Calculated properties

Q: What does r²SCAN+rVV10 give for Fm-3m HfN(100) on Pnma CaZrO3(001)?
A: The shortest distance across is 2.02 Å and the interface dipole is -0.53 eV.

Task: estimate the r²SCAN+rVV10 result for P6/mmm ScB2(10-11) on P-3m1 Ag2BaS2(0001).
Answer: shortest distance across 2.04 Å and interface dipole 0.22 eV

Q: What does r²SCAN+rVV10 give for Ta$_2$O$_5$ (100) (C2/c) grown on BiAlO$_3$ (11$\bar{2}$0) (R3c)?
A: The shortest distance across is 1.95 Å.

Task: estimate the r²SCAN+rVV10 result for TaN (11$\bar{2}$0) (P$\bar{6}$m2) grown on TlAlF$_4$ (001) (P4/mmm).
Answer: shortest distance across 2.50 Å and interface dipole 1.67 eV

Q: What does r²SCAN+rVV10 give for HfH$_2$ (112) (I4/mmm) grown on BeS (100) (F$\bar{4}$3m), coincidence cell 2?
A: The shortest distance across is 1.55 Å and the interface dipole is -0.216 eV.

Task: estimate the r²SCAN+rVV10 result for PdSi (011) (Pnma) grown on Bi$_2$O$_2$Se (112) (I4/mmm).
Answer: shortest distance across 1.63 Å

Task: estimate the r²SCAN+rVV10 result for ZrMo$_2$ (110) (Fd$\bar{3}$m) grown on SnWO$_4$ (010) (Pnna).
Answer: shortest distance across 2.07 Å and interface dipole 0.173 eV

Q: What does r²SCAN+rVV10 give for Pbcn FeAl3Si2(100) on P21/c ZrO2(110)?
A: The shortest distance across is 1.78 Å and the interface dipole is 1.62 eV.

Q: What does r²SCAN+rVV10 give for Si$_2$N$_2$O (100) (Cmc2$_1$) grown on Ca$_2$SiO$_4$ (010) (Pnma)?
A: The shortest distance across is 1.63 Å.

Task: estimate the r²SCAN+rVV10 result for I41/a BaMoO4(001) on P-43m Cu3NbS4(100).
Answer: shortest distance across 1.99 Å

Task: estimate the r²SCAN+rVV10 result for LaRh$_2$ (100) (Fd$\bar{3}$m) grown on BaSrTi$_2$O$_6$ (110) (I4mm) [perovskite (100)].
Answer: shortest distance across 2.09 Å and interface dipole -0.187 eV

Q: What does r²SCAN+rVV10 give for NbSe$_2$ (0001) (P6$_3$/mmc) grown on SiC (110) (F$\bar{4}$3m)?
A: The shortest distance across is 2.47 Å and the interface dipole is 0.32 eV.

Task: estimate the r²SCAN+rVV10 result for Ca (111) (Fm$\bar{3}$m) grown on HfSiO$_4$ (100) (I4$_1$/amd).
Answer: shortest distance across 2.34 Å and interface dipole -0.405 eV

Q: What does r²SCAN+rVV10 give for ZrNi$_3$ (10$\bar{1}$0) (P6$_3$/mmc) grown on ZrSe$_2$ (0001) (P$\bar{3}$m1)?
A: The shortest distance across is 2.30 Å and the interface dipole is -1.32 eV.

Q: What does r²SCAN+rVV10 give for ZrSi$_2$ (010) (Cmcm) grown on Ga$_2$AsP (001) (P$\bar{4}$m2) [zincblende (100)]?
A: The shortest distance across is 2.52 Å.

Q: What does r²SCAN+rVV10 give for SrMnO$_3$ (110) (Pm$\bar{3}$m) grown on LaGaO$_3$ (001) (Pnma)?
A: The shortest distance across is 1.88 Å.